- Ti2HfC2N in P3m1: GGA-PBEsol mean density of states in a window of roughly ±0.2 eV centred on EF 0.217 states/eV per atom, modulus of rigidity (Hill average) 201.3 GPa, modulus of elasticity (Hill average) 481.9 GPa, C11 528.6 GPa, C12 134.3 GPa, C13 133.9 GPa
- FeCaP2O7 in P21/c: r²SCAN+U ΔE_hull 0.0 meV atom⁻¹, theoretical density 3.35 g/cm³
- glassy AsSbS (atomic ratio As:Sb:S = 28:32:40): r²SCAN with HSE06's shift (remark: a learned potential made the glass; this method failed a lab check: Tauc gap, between like materials) calculated Tauc-plot optical bandgap 1.101 eV
- MnScInS3 in Cmcm: r²SCAN energy separation to the next valence band of the same spin 0.52 eV
- La6RhGe2S14 in P1: r²SCAN μ_0M_s 0.021 T
- Ca2Sr2As2S in I4/mmm: LDA (VWN) CBM effective mass 0.10 m0
- Al5TiY4 in P4/mmm: r²SCAN mean atomic volume 21.9 Å³ per atom
- ordered Mg0.5Zn0.5Se0.75Te0.25 in Cm, (010) facet, t_film = 10.4 Å: HSE average nearest-neighbour interatomic distance 2.490 Å, slab thickness d between the centres of the outermost atoms 9.101 Å, shortest nearest-neighbor distance 2.381 Å